{"compound": "WMo", "space_group": "R-3m", "method": "GGA-PBE", "conventional cell volume (hexagonal axes) [Å³]": 97.96, "number of atoms in the cell": 6}